Within r²SCAN+rVV10, BaIrGa in P4/nmm, No. 129 is found to have a unit cell volume (6 atoms) of 156.7 Å³.